Simulation summary

[r2SCAN] C5H6O4S3 [No. 15]: band gap E_g neglecting spin-orbit coupling (r2SCAN) = 2.55 eV